BaMg2Al2N4 (Cm) by DFT (r2SCAN) → Kurtz–Perry effective second-harmonic generation coefficient dKP 5.86 pm/V, largest nonlinear optical coefficient d with fundamental and second harmonic polarised in the same direction 9.15 pm/V, Miller's delta 0.081 pm/V
La2Si2O7 (P1) by DFT (r2SCAN) → Kurtz–Perry effective second-harmonic generation coefficient dKP 0.67 pm/V, largest nonlinear optical coefficient d with fundamental and second harmonic polarised in the same direction 1.21 pm/V, Miller's delta 0.047 pm/V
SrHgO2 (R-3m) by DFT (r2SCAN) → Kurtz–Perry effective second-harmonic generation coefficient dKP 0.00 pm/V, largest nonlinear optical coefficient d with fundamental and second harmonic polarised in the same direction 0.00 pm/V
Bi3(Se2O5)(SeO3)3F (P21) by DFT (r2SCAN) → Kurtz–Perry effective second-harmonic generation coefficient dKP 1.26 pm/V, largest nonlinear optical coefficient d with fundamental and second harmonic polarised in the same direction 1.63 pm/V, Miller's delta 0.052 pm/V
BaAl(BO3)F2 (P-62c) by DFT (r2SCAN) → Kurtz–Perry effective second-harmonic generation coefficient dKP 0.69 pm/V, largest nonlinear optical coefficient d with fundamental and second harmonic polarised in the same direction 1.00 pm/V, Miller's delta 0.149 pm/V
CdMoTeO6 (P-421m) by DFT (r2SCAN) → Kurtz–Perry effective second-harmonic generation coefficient dKP 4.77 pm/V, largest nonlinear optical coefficient d with fundamental and second harmonic polarised in the same direction 6.52 pm/V, Miller's delta 0.110 pm/V
Tl3SbS3 (R3m) by DFT (r2SCAN) → Kurtz–Perry effective second-harmonic generation coefficient dKP 14.6 pm/V, largest nonlinear optical coefficient d with fundamental and second harmonic polarised in the same direction 29.8 pm/V, Miller's delta 0.028 pm/V
SnGeSiO6 (P312) by DFT (r2SCAN) → Kurtz–Perry effective second-harmonic generation coefficient dKP 0.27 pm/V, largest nonlinear optical coefficient d with fundamental and second harmonic polarised in the same direction 0.39 pm/V, Miller's delta 0.012 pm/V
La6Al2SiS14 (P3) by DFT (r2SCAN) → Kurtz–Perry effective second-harmonic generation coefficient dKP 2.16 pm/V, largest nonlinear optical coefficient d with fundamental and second harmonic polarised in the same direction 3.27 pm/V, Miller's delta 0.016 pm/V
Au2O3 (Fdd2) by DFT (r2SCAN) → Kurtz–Perry effective second-harmonic generation coefficient dKP 7.07 pm/V, largest nonlinear optical coefficient d with fundamental and second harmonic polarised in the same direction 12.8 pm/V, Miller's delta 0.021 pm/V
Ba2Cu2SeSF2 (P4mm) by DFT (r2SCAN) → Kurtz–Perry effective second-harmonic generation coefficient dKP 0.29 pm/V, largest nonlinear optical coefficient d with fundamental and second harmonic polarised in the same direction 0.36 pm/V, Miller's delta 0.004 pm/V
BiGa2OF7 (Imm2) by DFT (r2SCAN) → Kurtz–Perry effective second-harmonic generation coefficient dKP 0.88 pm/V, largest nonlinear optical coefficient d with fundamental and second harmonic polarised in the same direction 1.05 pm/V, Miller's delta 0.216 pm/V
BaSr2Y6O12 (P-6) by DFT (r2SCAN) → Kurtz–Perry effective second-harmonic generation coefficient dKP 0.17 pm/V, largest nonlinear optical coefficient d with fundamental and second harmonic polarised in the same direction 0.25 pm/V, Miller's delta 0.007 pm/V